Task: estimate the r²SCAN+rVV10 result for fluorite CdF2 (Fm-3m).
Answer: cell volume V 154.8 Å³ and number of atoms in the cell 12

Task: estimate the GGA-PBEsol result for Sr2Ir2CdSi (P4mm, no. 99).
Answer: unit cell volume 142.3 Å³ and number of atoms in the cell 6

Task: estimate the r²SCAN result for CaIr6Si4 (P-6m2, no. 187).
Answer: cell volume V 161.3 Å³ and number of atoms in the cell 11

Q: What does r²SCAN give for rock-salt CdTe (Fm-3m, no. 225)?
A: The unit cell volume (8 atoms) is 225.3 Å³.

Q: What does BEEF-vdW give for NiIr2 (Immm, no. 71)?
A: The cell volume V (6 atoms) is 81.06 Å³.

Q: What does GGA-PBEsol give for Ti2IrAl3 (R-3m, no. 166)?
A: The unit-cell volume (hexagonal axes) is 274.0 Å³ and the number of atoms in the cell is 18.

Task: estimate the r²SCAN+rVV10 result for MnSc2HfSe6 (R-3).
Answer: unit cell volume (hexagonal axes, Z = 3) 706.8 Å³

Q: What does GGA-PBEsol give for Mn2ZnC (R-3m, no. 166)?
A: The conventional cell volume (hexagonal axes) is 127.7 Å³, the number of atoms in the cell is 12 and the volume per atom is 10.64 Å³.